DFT results

- Hg$_{2}$Zr$_{3}$Hf [P4mm, no. 99]: GGA-PBEsol unit cell volume (6 atoms) 129.1 Å³, volume per atom 21.52 Å³
- AlTa [P4/mmm, no. 123]: vdW-DF-cx conventional cell volume (2 atoms) 32.80 Å³, volume per atom 16.40 Å³
- SrTiO3 [Amm2]: rigid-ion Morse (force field) (remark: doubtful) conventional cell volume 120.7 Å³, number of atoms in the cell 10
- AlCuCo$_{3}$ [P2/m, no. 10]: EAM (force field) conventional cell volume (10 atoms) 121.6 Å³